* Pd3Si [Pnma], dilute As solute: r²SCAN (remark: it replaces Si) heat of solution at saturation 0.04 eV, change of volume 4.4 Å³ per solute atom
* L12 FeNi3 [Pm-3m], dilute Zr solute: r²SCAN (remark: it replaces Fe) heat of solution at saturation 0.98 eV, change of volume 8.9 Å³ per solute atom
* lautite (AsCuS), Mn at infinite dilution: r²SCAN (remark: it replaces Cu) heat of solution at saturation 1.40 eV, change of volume 8.0 Å³ per solute atom, solute moment 4.0 μB
* As₇In₈Sb [F4̄3m, #216], Co at infinite dilution: r²SCAN+rVV10 (remark: it replaces In) heat of solution at saturation 1.39 eV, change of volume -20.7 Å³ per solute atom, solute moment 2.0 μB